{"compound": "Li2TaSbO6", "space_group": "R3", "method": "LDA", "unit-cell volume (hexagonal axes, 30 atoms) [Å³]": 304.6, "volume per atom [Å³]": 10.15}